Computed values

Q: What does mBEEF give for Zr2CoIr3In2 (space group C222) (+3% biaxial strain in the (010) plane)?
A: The magnetic moment per atom is 0.17 Bohr magnetons per atom.

Q: What does r2SCAN with HSE06 band edges give for C-site S in B4 C1 (space group Cm) (crystallographic site 2a located at 0.2, 0, 0.99)?
A: The emission bandwidth at room temperature for hole capture by a center of charge +1 is 0.42 eV.